{"formula": "CsCl-type HoRh(110)/orthorhombic indium(I) bromide (010) stack", "xc": "r2SCAN+rVV10", "shortest distance across [Å]": 2.58, "interface dipole [eV]": 0.46}
{"formula": "tetragonal Nb3B2(110)/tetragonal Sr4P2O(001) stack", "xc": "r2SCAN+rVV10", "shortest distance across [Å]": 2.57, "interface dipole [eV]": 1.28}
{"formula": "hexagonal molybdenum phosphide (10-11)/zircon-type hafnium silicate (100) stack", "xc": "r2SCAN+rVV10", "shortest distance across [Å]": 2.13, "interface dipole [eV]": -0.110}
{"formula": "orthorhombic platinum silicide (101)/rhombohedral Ba2NF(0001) stack", "xc": "r2SCAN+rVV10", "shortest distance across [Å]": 1.74, "interface dipole [eV]": 2.15}
{"formula": "I4mm Pb2ZrTiO6(100) [perovskite (110)] on Imma NiFe2O4(100) [spinel (110)]", "xc": "r2SCAN+rVV10", "shortest distance across [Å]": 1.92}
{"formula": "cubic zinc sulfide (100)/cubic gallium phosphide (100) stack, lattice match 2", "xc": "r2SCAN+rVV10", "shortest distance across [Å]": 2.31}
{"formula": "tetragonal yttrium pyrogermanate (001)/B1 cadmium oxide (100) stack", "xc": "r2SCAN+rVV10", "shortest distance across [Å]": 1.98}
{"formula": "TiAl3-type NbGa3(112)/monoclinic strontium pyroborate (001) stack", "xc": "r2SCAN+rVV10", "shortest distance across [Å]": 2.11, "interface dipole [eV]": 1.96}
{"formula": "orthorhombic AuSn4(010)/monoclinic zirconia(11-1) stack", "xc": "r2SCAN+rVV10", "shortest distance across [Å]": 2.13, "interface dipole [eV]": 0.50}
{"formula": "I41/amd Sn(100) on F-43m AlSb(110)", "xc": "r2SCAN+rVV10", "shortest distance across [Å]": 2.74, "interface dipole [eV]": -0.66}
{"formula": "orthorhombic antimony trisulfide (100)/cubic silicon(100) stack", "xc": "r2SCAN+rVV10", "shortest distance across [Å]": 2.28, "interface dipole [eV]": -0.0497}
{"formula": "MgCu2-type NdPt2(100)/tetragonal zinc gallium selenide (100) stack", "xc": "r2SCAN+rVV10", "shortest distance across [Å]": 2.49, "interface dipole [eV]": -2.60}